When TaKF6 [P4_2/mcm, tetragonal] is calculated with r2SCAN meta-GGA, the m_h* (ab plane) is 17 m_0 and the hole effective mass along the c axis is 8.9 m_0. We ran HISS on IrAg7 [Fm-3m] and found that its calculated bandgap energy is 0.00 eV. We ran r2SCAN meta-GGA on CaP3 [P-1, triclinic] and found that its root-mean-square displacement of calcium atoms along a at 298 K is 0.095 Å, its root-mean-square displacement of calcium atoms along b at 298 K is 0.111 Å, its rms thermal displacement of Ca atoms parallel to c at 298 K is 0.106 Å, its root-mean-square displacement of phosphorus atoms along a at 298 K is 0.088 Å, its root-mean-square displacement of phosphorus atoms along b at 298 K is 0.095 Å and its rms thermal displacement of P atoms parallel to c at 298 K is 0.096 Å. When ErBO3 [C2/c, monoclinic] is calculated with r2SCAN meta-GGA, the electron DOS effective mass is 2.1 m_0, the CB effective density of states at room temperature is 7.7e+19 cm⁻³, the splitting between the lowest and second-lowest conduction bands is 0.16 eV, the effective mass of a hole (m*_h) is 3.4 m_0, the density of states effective mass of holes is 7.9 m_0 and the hole effective density of states (Nv) at room temperature is 5.6e+20 cm⁻³.